* Li2CaMg10 [Fmmm]: DFT-r2SCAN colour parameter L* 93, CIELAB a* 0.00, CIELAB b* 0.00, C* (CIELAB color) 0.00
* PtIn2(110)/cubic TaN(100) junction: r²SCAN+rVV10 W_sep 1.60 J m⁻², minimum atom–atom distance between film and substrate 2.56 Å, Φ(PtIn2) − Φ(TaN) 1.43 eV
* thortveitite-type manganese(II) pyroarsenate: r²SCAN+U shear modulus of elasticity 43.0 GPa, elastic modulus (E) 114 GPa, ν 0.33, crystallographic density Dx 4.41 g/cc, bulk modulus B 109 GPa, universal anisotropic index 0.54
* Mn0.5In0.5Pd3 [I4/mmm], random alloy: DFT-r2SCAN alloy mixing energy E_mix 9.6 meV atom⁻¹, solid-solution interaction parameter W 0.153 eV per shared site, total spin moment per atom 0.00 Bohr magnetons per atom, crystallographic density Dx 10.87 g/cc, relative volume of mixing ΔV_mix/V_Vegard 0.2 %
* orthorhombic Au2SrSiSe4 [I222]: r²SCAN+rVV10 and r²SCAN centre wavenumber of the strongest Raman band 193 cm-1, area percentage of the strongest Raman peak 46, scattering efficiency of the most intense Raman band 3700 ×10⁻⁹ per cm per sr, summed Raman efficiency ΣS_i (all peaks) 7900 ×10⁻⁹ per cm per sr, orientationally averaged clamped-ion permittivity 6.89
* orthorhombic Ti2NdLiO6 [Pmc21], calculated at 600 K: DFT-r2SCAN cubic force at classical thermal amplitudes (% of harmonic) 20, percent 4-phonon contribution to τ⁻¹ of heat-carrying phonons 8, percent of lattice heat conduction due to interband phonon tunneling 37
* In2AlP3 [Imm2]: r²SCAN+rVV10 E_form -0.47 eV per atom
* Li3Sb(110)/PbBr2(101) heterojunction, coincidence cell 2: r²SCAN+rVV10 with HSE06 band edges band offset VBM(Li3Sb) − VBM(PbBr2) 3.31 eV, band offset CBM(Li3Sb) − CBM(PbBr2) 0.830 eV
* cubic Zn20Rh2U [Fd-3m]: DFT-r2SCAN absolute local spin moment on U including SOC 2.13 Bohr magnetons, total spin magnetic moment with spin-orbit coupling 2.29 μB per formula unit
* trigonal AgMgCl3 [P-31m]: DFT-PBEsol cell volume per atom 22.5 Å^3/atom
* In3Al2P4Sb [Imm2]: DFT-PBEsol minimum optical phonon frequency ω_min at the Γ point (imaginary modes negative) 40.38 cm-1
* orthorhombic HfScLaO5 [Pnma]: DFT-r2SCAN total magnetic moment per atom 0.00 Bohr magnetons per atom
* hexagonal ordered Ba0.5Sr0.5S [P63/mmc]: r²SCAN+rVV10 main component Vzz of the EFG tensor at Ba -9.29 ×10²¹ V/m², quadrupole asymmetry parameter for barium 0.00, size of the Ba NMR quadrupolar coupling CQ 53.0 MHz, highest zero-field quadrupole resonance frequency of the Ba nuclei 26.5 MHz, main component Vzz of the EFG tensor at Sr 0.58 ×10²¹ V/m², quadrupole asymmetry parameter for strontium 0.00
* Ba2OClF [P3m1]: r²SCAN+rVV10 calculated minimum direct band gap 3.97 eV
* trigonal In2SbSe5 [P3m1]: r²SCAN+rVV10 E_form -0.48 eV per atom
* triclinic HgCuNa2Cl6 [P1]: r²SCAN+rVV10 E_hull 38 meV atom⁻¹, cohesive energy 2.82 eV per atom, crystallographic density Dx 3.66 g/cc, ΔHf (incl. SOC) -1.313 eV per atom